According to SevenNet-l3i5 (machine-learned potential), Ru3NbB (Pm-3m) has a cell volume V (Z = 1) of 67.40 Å³.
At the vdW-DF3-opt1 level, La3N2S (C2/m) shows a unit-cell volume (Z = 2) of 243.4 Å³ and a volume per atom of 20.28 Å³.
According to r²SCAN, K2(IO3)(NO3) (R3) has a unit-cell volume (hexagonal axes, Z = 3) of 535.5 Å³.
According to GGA-PBEsol, ScYLa2O6 (P-6m2) has a unit cell volume (Z = 1) of 192.7 Å³.
According to r2SCAN+D3(BJ), Te (tellurium) (P3121) has a conventional cell volume of 102.4 Å³ and a number of atoms in the cell of 3.
According to r²SCAN, CuCaSb (P63/mmc) has a cell volume V of 140.1 Å³, a number of atoms in the cell of 6 and a volume per atom of 23.35 Å³.
According to PET-OMat-S (machine-learned potential), YTaO4 (P-4m2) has a unit cell volume (6 atoms) of 69.97 Å³.
At the MACE-MPA-0 (machine-learned potential) level, Lu4S3O4 (Amm2) shows a conventional cell volume (Z = 2) of 352.2 Å³ and a volume per atom of 16.01 Å³.
At the PET-MAD-S 1.6 (machine-learned potential) level, Rb3WS4 (I-43m) shows a volume of the unit cell of 526.2 Å³ and a number of atoms in the cell of 16.
At the r2SCAN+rVV10 level, B3N3H6Cl6 (Pnma) shows a unit cell volume (72 atoms) of 993.6 Å³ and a volume per atom of 13.80 Å³.
According to GGA-PBEsol, ordered Cs0.2Na0.8Cl (Immm) has a cell volume (20 atoms) of 528.4 Å³.
At the rev-vdW-DF2 level, antifluorite Rb2Te (Fm-3m) shows a cell volume V of 619.0 Å³, a number of formula units Z of 4 and a volume per atom of 51.59 Å³.
According to r²SCAN, filled skutterudite Fe4CeP12 has a unit cell volume of 467.5 Å³ and a number of formula units Z of 2.
According to GGA-PBEsol, SrAg4Sb2 (R-3m) has a conventional cell volume (hexagonal axes, Z = 3) of 471.7 Å³ and a volume per atom of 22.46 Å³.
According to PET-OMat-S (machine-learned potential), ordered InP0.75As0.25 (P3m1) has a unit cell volume (8 atoms) of 217.8 Å³.
According to r2SCAN-L, AgSe (C2/m) has a cell volume (8 atoms) of 179.4 Å³.
At the r²SCAN level, BiSnCuAu (P3m1) shows a volume of the unit cell (4 atoms) of 88.95 Å³ and a volume per atom of 22.24 Å³.
According to r²SCAN, LiOH (lithium hydroxide) (P1) has a unit cell volume of 69.57 Å³ and a number of formula units Z of 3.
At the r²SCAN level, Mg2CdZn2Se5 (I-4m2) shows a volume of the unit cell (20 atoms) of 505.8 Å³ and a volume per atom of 25.29 Å³.
According to GGA-PBEsol, Sn5S4Te (C2/m) has a unit cell volume of 500.6 Å³ and a number of formula units Z of 2.
According to revPBE, TiAg2Cs2S4 (P42/mcm) has a unit cell volume (Z = 2) of 554.0 Å³.
At the PET-OMat-S+D3(BJ) (machine-learned potential) level, ZrSe2 (P21/c) shows a volume of the conventional unit cell of 269.6 Å³ and a number of atoms in the cell of 12.
At the BEEF-vdW level, Zn17Y2 (R-3m) shows a unit cell volume (hexagonal axes) of 937.0 Å³ and a number of formula units Z of 3.
At the PET-OMAD-S (machine-learned potential) level, Li3Au (Pm-3m) shows a cell volume V (4 atoms) of 61.35 Å³ and a volume per atom of 15.34 Å³.